formula & symmetry & functional & result \\
\hline
CrNiRu$_{3}$ & P2$_{1}$/m, monoclinic & DFT-r2SCAN & E$_{hull}$ 72 meV atom⁻¹; cohesive energy 5.33 eV per atom; total density of states (TDOS) at E$_{F}$ 0.68 per eV per atom; bare linear specific-heat coefficient γ$_{b}$ 8.00 mJ/(mol K²); calculated density 10.75 g/cc \\
Au2SiTe3 & Imm2 & r²SCAN+rVV10 & E$_{hull}$ 119 meV atom⁻¹; cohesive energy 3.29 eV per atom; total density of states (TDOS) at E$_{F}$ 0.18 per eV per atom; bare linear specific-heat coefficient γ$_{b}$ 2.46 mJ/(mol K²); calculated density 7.65 g/cc; E$_{form}$ (SOC) 0.048 eV per atom \\
Mn$_{2}$Co$_{3}$IrGa$_{2}$ & P-4m2, tetragonal & DFT-r2SCAN & E$_{hull}$ 12 meV atom⁻¹; cohesive energy 4.48 eV per atom; total density of states (TDOS) at E$_{F}$ 0.72 per eV per atom; bare linear specific-heat coefficient γ$_{b}$ 13.52 mJ/(mol K²); calculated density 10.55 g/cc; E$_{form}$ (SOC) -0.301 eV per atom \\
Ba$_{2}$ZnGa$_{4}$Al$_{3}$ & P-4m2, tetragonal & DFT-r2SCAN & E$_{hull}$ 18 meV atom⁻¹; cohesive energy 3.18 eV per atom; total density of states (TDOS) at E$_{F}$ 0.33 per eV per atom; bare linear specific-heat coefficient γ$_{b}$ 7.8 mJ/(mol K²); calculated density 5.16 g/cc \\
SrMgGaSn$_{2}$ & I-4m2, tetragonal & DFT-r2SCAN & E$_{hull}$ 85 meV atom⁻¹; cohesive energy 2.96 eV per atom; total density of states (TDOS) at E$_{F}$ 0.33 per eV per atom; bare linear specific-heat coefficient γ$_{b}$ 3.90 mJ/(mol K²); calculated density 5.12 g/cc; E$_{form}$ (SOC) -0.386 eV per atom \\
La4TeSeS2 & P2/m & r²SCAN+rVV10 & E$_{hull}$ 14 meV atom⁻¹; cohesive energy 5.78 eV per atom; total density of states (TDOS) at E$_{F}$ 0.37 per eV per atom; bare linear specific-heat coefficient γ$_{b}$ 7.04 mJ/(mol K²); calculated density 6.12 g/cc; E$_{form}$ (SOC) -2.246 eV per atom \\
Ba$_{2}$PtZn$_{7}$ & P-4m2, tetragonal & DFT-r2SCAN & E$_{hull}$ 91 meV atom⁻¹; cohesive energy 2.31 eV per atom; total density of states (TDOS) at E$_{F}$ 0.58 per eV per atom; bare linear specific-heat coefficient γ$_{b}$ 13.7 mJ/(mol K²); calculated density 7.14 g/cc; E$_{form}$ (SOC) -0.297 eV per atom \\
K$_{2}$AcRhO$_{5}$ & Immm, orthorhombic & DFT-r2SCAN & E$_{hull}$ 18 meV atom⁻¹; cohesive energy 4.67 eV per atom; total density of states (TDOS) at E$_{F}$ 0.14 per eV per atom; bare linear specific-heat coefficient γ$_{b}$ 2.97 mJ/(mol K²); calculated density 5.87 g/cc; E$_{form}$ (SOC) -1.904 eV per atom \\
Ba6Co2ON6 & R-3 & DFT-r2SCAN & E$_{hull}$ 35 meV atom⁻¹; cohesive energy 4.42 eV per atom; total density of states (TDOS) at E$_{F}$ 0.30 per eV per atom; bare linear specific-heat coefficient γ$_{b}$ 10.6 mJ/(mol K²); calculated density 5.54 g/cc \\
ZrIr$_{4}$Zn$_{2}$Sn & P4/mmm, tetragonal & DFT-r2SCAN & E$_{hull}$ 61 meV atom⁻¹; cohesive energy 5.54 eV per atom; total density of states (TDOS) at E$_{F}$ 0.25 per eV per atom; bare linear specific-heat coefficient γ$_{b}$ 4.64 mJ/(mol K²); calculated density 14.92 g/cc; E$_{form}$ (SOC) -0.462 eV per atom \\
Co$_{2}$RuInC & P4/mmm, tetragonal & DFT-r2SCAN & E$_{hull}$ 128 meV atom⁻¹; cohesive energy 5.09 eV per atom; total density of states (TDOS) at E$_{F}$ 0.36 per eV per atom; bare linear specific-heat coefficient γ$_{b}$ 4.25 mJ/(mol K²); calculated density 9.49 g/cc \\
YAcCo4B4 & P4/mmm, No. 123 & DFT-r2SCAN & E$_{hull}$ 3 meV atom⁻¹; cohesive energy 5.57 eV per atom; total density of states (TDOS) at E$_{F}$ 0.38 per eV per atom; bare linear specific-heat coefficient γ$_{b}$ 9.0 mJ/(mol K²); calculated density 7.68 g/cc; E$_{form}$ (SOC) -0.437 eV per atom \\
Ho2Rh3Ge5 & Ibam & DFT-r2SCAN & E$_{hull}$ 4 meV atom⁻¹; total density of states (TDOS) at E$_{F}$ 0.44 per eV per atom; bare linear specific-heat coefficient γ$_{b}$ 10.4 mJ/(mol K²); calculated density 9.48 g/cc \\
Ca$_{3}$Pd$_{2}$Zn$_{2}$As$_{4}$ & P-3m1, trigonal & DFT-r2SCAN & E$_{hull}$ 22 meV atom⁻¹; cohesive energy 3.56 eV per atom; total density of states (TDOS) at E$_{F}$ 0.36 per eV per atom; bare linear specific-heat coefficient γ$_{b}$ 9.2 mJ/(mol K²); calculated density 5.43 g/cc \\
Ca$_{2}$Co$_{5}$B$_{4}$ & Fmmm, orthorhombic & DFT-r2SCAN & E$_{hull}$ 33 meV atom⁻¹; cohesive energy 5.06 eV per atom; total density of states (TDOS) at E$_{F}$ 0.51 per eV per atom; bare linear specific-heat coefficient γ$_{b}$ 13.1 mJ/(mol K²); calculated density 5.63 g/cc \\
K$_{2}$MnAuS$_{4}$ & Fddd, orthorhombic & r²SCAN+rVV10 & E$_{hull}$ 166 meV atom⁻¹; cohesive energy 3.45 eV per atom; total density of states (TDOS) at E$_{F}$ 0.10 per eV per atom; bare linear specific-heat coefficient γ$_{b}$ 1.92 mJ/(mol K²); calculated density 3.84 g/cc; E$_{form}$ (SOC) -0.773 eV per atom \\